- barium triselenide (P-421m), F incorporated on the Se sublattice, reduced coordinates (0.19, 0.69, 0.48), position 4e: HSE06 transition level above valence band (+1/0) 0.59 eV, transition level below conduction band (+1/0) 1.32 eV, transition level above valence band (0/-1) 0.68 eV, transition level below conduction band (0/-1) 1.23 eV
- barium arsenate (R-3m), Cl incorporated on the O sublattice, 6c lattice site at (0, 0, 0.33) in reduced coordinates: DD-RSH-CAM transition level above valence band (+1/-1) 5.11 eV, transition level below conduction band (+1/-1) 3.20 eV
- W2Ba3O9 (R-3m), O vacancy, 18h site at (0.16, 0.84, 0.56): HSE06 (remark: further charges may be stable; By its imaginary polar vibration the perfect crystal would distort at 0 K, and these numbers are for the undistorted form) transition level above valence band (+2/+1) 3.68 eV, transition level below conduction band (+2/+1) 0.45 eV, transition level above valence band (+1/0) 3.84 eV, transition level below conduction band (+1/0) 0.28 eV
- scandium vanadate (Cmcm), Si incorporated on the vanadium sublattice: HSE06 transition level above valence band (0/-1) 1.42 eV, transition level below conduction band (0/-1) 3.21 eV